InPd6Ba2P (R-3m) | r²SCAN | wavelength of the dip in R(λ): 610 nm | reflectance at the dip: 47 %
AuKRbAs (Ama2), pressurized to 6 GPa | PET-OMAD-S (machine-learned potential) | mean atomic volume: 25.0 Å^3/atom
UBi2Tl2Se6 (C2/m) | r2SCAN+rVV10 | electron effective mass for density of states calculations: 5.5 m0 | N_C (300 K): 3.2e+20 cm⁻³ | energy of the next same-spin conduction band above the lowest conduction band: 0.00 eV | hole eff. mass: 5.5 m0 | density of states effective mass of holes: 5.1 m0 | effective DOS N_v (T = 300 K): 2.9e+20 cm⁻³
Ga2Te3 (gallium sesquitelluride) (Cc) | r²SCAN | mean atomic volume: 32.1 Å^3/atom
HgAuCsTe2 (Cmme) | HSE06 | crystal density: 6.697 g/cm3 | average distance from each atom to its closest neighbor: 2.935 angstrom | a-axis length: 7.344 angstrom | length of lattice vector b: 14.74 angstrom | c-axis length: 7.199 angstrom | avg. NN distance at the Hg site (4 neighbors): 2.885 angstrom
V2GeC (P6_3/mmc) | OFR2 | magnetic moment per atom: 0.00 Bohr magnetons per atom
HfY2O5 (Cmcm), temperature: 600 K | r²SCAN | cubic force at classical thermal amplitudes (% of harmonic): 20 | percent of heat-carrying phonon scattering due to four-phonon processes: 10 | percent of lattice heat conduction due to interband phonon tunneling: 11
CrCoRuAl (F-43m) | r²SCAN | shear modulus: 127 GPa | elastic modulus (E): 314 GPa | Poisson's ratio ν: 0.24 | crystal density: 7.97 g/cm3 | hydrostatic bulk modulus: 200 GPa | A^U: 0.29
SnCu2Y5 (I4/mcm) | r²SCAN | mean atomic volume: 25.5 Å^3/atom
CdHgO2 (C2/m), O vacancy (V_O) | HSE06 (remark: further charges may be stable; The perfect crystal gains by a distortion that a defect or a carrier set off in another calculation, so it is probably unstable at 0 K, and these numbers are for the undistorted form) | (0/+1) level relative to the valence band maximum: 0.74 eV | (0/+1) level's depth below the conduction band minimum: 1.25 eV
Pt6PdNi2Ca3 (R-3m) | r²SCAN | normalized volume derivative of the magnetic moment, (V/M)(dM/dV): 2.47 | hydrostatic bulk modulus: 145 GPa
γ-YPS (P2_1/c), neutral Y vacancy (V_Y), Y-rich growth conditions | r²SCAN | formation energy E_f: 15.80 eV
PbCs2F2Cl2 (I4/mmm) | PBEsol | calculated energy gap: 3.17 eV
PtNi2Pb4 (R-3m) | SevenNet-l3i5 (machine-learned potential) | shear modulus (VRH average): 20.37 GPa | E_VRH: 56.13 GPa | elastic stiffness constant C11: 95.69 GPa | elastic stiffness constant C12: 60.27 GPa | elastic stiffness constant C13: 67.28 GPa | elastic stiffness constant C33: 111.6 GPa
Cs2SnBr6 (Fm-3m) | strained cells' stresses (r2SCAN) | longitudinal elastic constant c_l (input to AMSET): 20 GPa
ZnMgTe2 (I-42d), Mg-site vanadium | r2SCAN+rVV10 with HSE06 band edges | (0/+1) level relative to the valence band maximum: 1.04 eV | (0/+1) level's depth below the conduction band minimum: 1.75 eV | (−1/0) level relative to the valence band maximum: 2.49 eV | (−1/0) level's depth below the conduction band minimum: 0.30 eV
Zn2YSr (P4/mmm) | r²SCAN | occupation n_4d per Y atom: 2.6 | occupied Y 4d band center relative to the Fermi level: -1.55 eV | occupation n_3d per Zn atom: 10 | occupied Zn 3d band center relative to the Fermi level: -7.27 eV
Zn4Pt4Mg5 (I4/m) | r²SCAN | zinc electric field gradient (V_zz): 7.00 ×10²¹ V/m² | Zn-site field-gradient asymmetry parameter: 0.38 | Zn quadrupolar coupling constant C_Q (absolute value): 20.7 MHz | highest-frequency Zn NQR line: 6.04 MHz
rhombohedral LaAlO3 (R-3c), Ca on La's site next to Ca on La's site | HSE06 | magnetic moment (q = -2): 0 μ_B
Cmcm ZrSi2(010) on Pm-3m Ba3SnO(100), fit 4 | r2SCAN+rVV10 | closest atomic contact across the interface: 2.15 angstrom
Pd2Mg9Ca3 (Immm) | r²SCAN | reflectivity for light of wavelength 450 nm: 69 % | reflectivity for light of wavelength 550 nm: 78 % | reflectivity for light of wavelength 633 nm: 81 % | reflectivity for light of wavelength 650 nm: 82 %
In11(CN2)3N9 (P31m) | HSE06 | calculated smallest valence-to-conduction band separation at the same k-point: 1.40 eV
NpCe3Na4S8 (R-3m) | HSE06 | calculated energy gap: 1.94 eV
nowackiite (Zn3Cu6As4S12), antisite Zn on the Cu sublattice (Zn_Cu), 9b site (0.04, 0.59, 0) | r2SCAN with HSE06 band edges (remark: further charges may be stable) | ZPL energy for hole capture by the -1 charge state: 0.96 eV | relaxation energy E_rel (hole capture, initial charge -1): 0.28 eV | ⟨ħω⟩ (h⁺ capture, initial q = -1): 21 meV | lower limit on the Huang–Rhys factor for hole capture by a center of charge -1: 13.4 | classical activation barrier to radiationless hole capture at a centre of charge -1: 0.40 eV | peak emission energy E_em for hole capture at charge -1 (if radiative): 0.68 eV